{"compound": "Ag₆CaO₈", "space_group": "Fm3̄m", "method": "r2SCAN meta-GGA", "remark": "metallic, and in good metals electrons carry most of the heat", "Pugh ratio (K/G)": 4.72, "longitudinal sound velocity [km/s]": 5.03, "transverse wave speed cT [km/s]": 2.05, "vm [km/s]": 2.32, "Debye temperature (ΘD) [K]": 272, "minimum lattice contribution to the thermal conductivity [W/(m·K)]": 0.79}
{"compound": "Sr2YNi2AlO7", "space_group": "Ima2", "method": "r2SCAN+U", "Pugh ratio (K/G)": 2.14, "longitudinal sound velocity [km/s]": 6.11, "transverse wave speed cT [km/s]": 3.28, "vm [km/s]": 3.66, "Debye temperature (ΘD) [K]": 466, "minimum lattice contribution to the thermal conductivity [W/(m·K)]": 1.3}
{"compound": "Bi₂Ni₄Hf₃Sb₂", "space_group": "I4̄2m", "method": "r2SCAN meta-GGA", "Pugh ratio (K/G)": 1.76, "longitudinal sound velocity [km/s]": 4.38, "transverse wave speed cT [km/s]": 2.49, "vm [km/s]": 2.77, "Debye temperature (ΘD) [K]": 301, "minimum lattice contribution to the thermal conductivity [W/(m·K)]": 0.70}
{"compound": "AlLaBa₂Se₅", "space_group": "Cmc2₁", "method": "r2SCAN+rVV10", "Pugh ratio (K/G)": 1.96, "longitudinal sound velocity [km/s]": 3.60, "transverse wave speed cT [km/s]": 1.98, "vm [km/s]": 2.21, "Debye temperature (ΘD) [K]": 211, "minimum lattice contribution to the thermal conductivity [W/(m·K)]": 0.43}
{"compound": "SrRhCuAs2", "space_group": "I-4m2", "method": "r2SCAN meta-GGA", "remark": "metallic, and in good metals electrons carry most of the heat", "Pugh ratio (K/G)": 2.05, "longitudinal sound velocity [km/s]": 3.52, "transverse wave speed cT [km/s]": 1.91, "vm [km/s]": 2.13, "Debye temperature (ΘD) [K]": 236, "minimum lattice contribution to the thermal conductivity [W/(m·K)]": 0.56}
{"compound": "VNi₃Se₃S", "space_group": "R3m", "method": "r2SCAN meta-GGA", "remark": "metallic, and in good metals electrons carry most of the heat", "Pugh ratio (K/G)": 1.98, "longitudinal sound velocity [km/s]": 3.82, "transverse wave speed cT [km/s]": 2.10, "vm [km/s]": 2.34, "Debye temperature (ΘD) [K]": 259, "minimum lattice contribution to the thermal conductivity [W/(m·K)]": 0.62}
{"compound": "Al₉Pd₂Ba₃", "space_group": "Immm", "method": "r2SCAN meta-GGA", "remark": "metallic, and in good metals electrons carry most of the heat", "Pugh ratio (K/G)": 1.42, "longitudinal sound velocity [km/s]": 4.91, "transverse wave speed cT [km/s]": 2.96, "vm [km/s]": 3.27, "Debye temperature (ΘD) [K]": 339, "minimum lattice contribution to the thermal conductivity [W/(m·K)]": 0.73}
{"compound": "CaLa3As4", "space_group": "Pm-3m", "method": "r2SCAN+rVV10", "remark": "metallic, and in good metals electrons carry most of the heat", "Pugh ratio (K/G)": 2.18, "longitudinal sound velocity [km/s]": 4.40, "transverse wave speed cT [km/s]": 2.35, "vm [km/s]": 2.62, "Debye temperature (ΘD) [K]": 254, "minimum lattice contribution to the thermal conductivity [W/(m·K)]": 0.54}
{"compound": "ordered Hg₀.₂₅Zn₀.₇₅O", "space_group": "Pmn2₁", "method": "r2SCAN meta-GGA", "Pugh ratio (K/G)": 4.62, "longitudinal sound velocity [km/s]": 4.85, "transverse wave speed cT [km/s]": 1.99, "vm [km/s]": 2.25, "Debye temperature (ΘD) [K]": 285, "minimum lattice contribution to the thermal conductivity [W/(m·K)]": 0.89}
{"compound": "InAuAg₂Sr", "space_group": "Imm2", "method": "r2SCAN meta-GGA", "remark": "metallic, and in good metals electrons carry most of the heat", "Pugh ratio (K/G)": 3.91, "longitudinal sound velocity [km/s]": 3.14, "transverse wave speed cT [km/s]": 1.37, "vm [km/s]": 1.55, "Debye temperature (ΘD) [K]": 160, "minimum lattice contribution to the thermal conductivity [W/(m·K)]": 0.39}
{"compound": "PdRu₅V₄", "space_group": "P4/mmm", "method": "r2SCAN meta-GGA", "remark": "metallic, and in good metals electrons carry most of the heat", "Pugh ratio (K/G)": 2.78, "longitudinal sound velocity [km/s]": 6.05, "transverse wave speed cT [km/s]": 2.98, "vm [km/s]": 3.35, "Debye temperature (ΘD) [K]": 417, "minimum lattice contribution to the thermal conductivity [W/(m·K)]": 1.2}
{"compound": "antiperovskite SnCo₃C", "method": "r2SCAN meta-GGA", "remark": "metallic, and in good metals electrons carry most of the heat", "Pugh ratio (K/G)": 2.12, "longitudinal sound velocity [km/s]": 6.29, "transverse wave speed cT [km/s]": 3.39, "vm [km/s]": 3.78, "Debye temperature (ΘD) [K]": 503, "minimum lattice contribution to the thermal conductivity [W/(m·K)]": 1.5}
{"compound": "SrPt2Al", "space_group": "R-3m", "method": "r2SCAN meta-GGA", "remark": "metallic, and in good metals electrons carry most of the heat", "Pugh ratio (K/G)": 2.17, "longitudinal sound velocity [km/s]": 4.20, "transverse wave speed cT [km/s]": 2.24, "vm [km/s]": 2.50, "Debye temperature (ΘD) [K]": 279, "minimum lattice contribution to the thermal conductivity [W/(m·K)]": 0.68}
{"compound": "Sr₂P₃", "space_group": "P2₁/c", "method": "r2SCAN+rVV10", "Pugh ratio (K/G)": 1.62, "longitudinal sound velocity [km/s]": 4.86, "transverse wave speed cT [km/s]": 2.83, "vm [km/s]": 3.14, "Debye temperature (ΘD) [K]": 322, "minimum lattice contribution to the thermal conductivity [W/(m·K)]": 0.69}
{"compound": "NbHf₂ScC₄", "space_group": "P2/m", "method": "r2SCAN meta-GGA", "remark": "metallic, and in good metals electrons carry most of the heat", "Pugh ratio (K/G)": 1.31, "longitudinal sound velocity [km/s]": 7.24, "transverse wave speed cT [km/s]": 4.45, "vm [km/s]": 4.91, "Debye temperature (ΘD) [K]": 637, "minimum lattice contribution to the thermal conductivity [W/(m·K)]": 1.7}
{"compound": "PtPdRhMo", "space_group": "P4mm", "method": "r2SCAN meta-GGA", "remark": "metallic, and in good metals electrons carry most of the heat", "Pugh ratio (K/G)": 2.24, "longitudinal sound velocity [km/s]": 5.25, "transverse wave speed cT [km/s]": 2.78, "vm [km/s]": 3.10, "Debye temperature (ΘD) [K]": 376, "minimum lattice contribution to the thermal conductivity [W/(m·K)]": 1.0}
{"compound": "TiUNa₂O₆", "space_group": "R3", "method": "r2SCAN meta-GGA", "Pugh ratio (K/G)": 2.80, "longitudinal sound velocity [km/s]": 4.67, "transverse wave speed cT [km/s]": 2.30, "vm [km/s]": 2.58, "Debye temperature (ΘD) [K]": 324, "minimum lattice contribution to the thermal conductivity [W/(m·K)]": 0.92}
{"compound": "Lu2W3O12", "space_group": "C2/c", "method": "r2SCAN meta-GGA", "Pugh ratio (K/G)": 2.09, "longitudinal sound velocity [km/s]": 4.16, "transverse wave speed cT [km/s]": 2.25, "vm [km/s]": 2.51, "Debye temperature (ΘD) [K]": 318, "minimum lattice contribution to the thermal conductivity [W/(m·K)]": 0.87}
{"compound": "Y2Ir3PdGe4", "space_group": "P-4m2", "method": "r2SCAN meta-GGA", "remark": "metallic, and in good metals electrons carry most of the heat", "Pugh ratio (K/G)": 3.71, "longitudinal sound velocity [km/s]": 4.52, "transverse wave speed cT [km/s]": 2.01, "vm [km/s]": 2.27, "Debye temperature (ΘD) [K]": 259, "minimum lattice contribution to the thermal conductivity [W/(m·K)]": 0.70}
{"compound": "SnWTi₂", "space_group": "P4/mmm", "method": "r2SCAN meta-GGA", "remark": "metallic, and in good metals electrons carry most of the heat", "Pugh ratio (K/G)": 1.89, "longitudinal sound velocity [km/s]": 5.39, "transverse wave speed cT [km/s]": 3.00, "vm [km/s]": 3.35, "Debye temperature (ΘD) [K]": 387, "minimum lattice contribution to the thermal conductivity [W/(m·K)]": 0.96}
{"compound": "SnTl₂Cl₆", "space_group": "Fm3̄m", "method": "r2SCAN+rVV10", "Pugh ratio (K/G)": 1.98, "longitudinal sound velocity [km/s]": 2.74, "transverse wave speed cT [km/s]": 1.50, "vm [km/s]": 1.68, "Debye temperature (ΘD) [K]": 167, "minimum lattice contribution to the thermal conductivity [W/(m·K)]": 0.36}
{"compound": "CuBaO₂", "space_group": "Cmcm", "method": "r2SCAN meta-GGA", "Pugh ratio (K/G)": 2.50, "longitudinal sound velocity [km/s]": 4.54, "transverse wave speed cT [km/s]": 2.32, "vm [km/s]": 2.60, "Debye temperature (ΘD) [K]": 306, "minimum lattice contribution to the thermal conductivity [W/(m·K)]": 0.80}
{"compound": "ZnAu₅Cu₂", "space_group": "I4/mmm", "method": "r2SCAN meta-GGA", "remark": "metallic, and in good metals electrons carry most of the heat", "Pugh ratio (K/G)": 6.27, "longitudinal sound velocity [km/s]": 3.43, "transverse wave speed cT [km/s]": 1.24, "vm [km/s]": 1.41, "Debye temperature (ΘD) [K]": 168, "minimum lattice contribution to the thermal conductivity [W/(m·K)]": 0.52}
{"compound": "InNi₆P", "space_group": "R3̄m", "method": "r2SCAN meta-GGA", "remark": "metallic, and in good metals electrons carry most of the heat", "Pugh ratio (K/G)": 3.48, "longitudinal sound velocity [km/s]": 5.32, "transverse wave speed cT [km/s]": 2.42, "vm [km/s]": 2.73, "Debye temperature (ΘD) [K]": 359, "minimum lattice contribution to the thermal conductivity [W/(m·K)]": 1.1}